DFT (r2SCAN) gives RbCd3V3O11 (P2_1/c) a formation energy per atom of -2.19 eV/atom.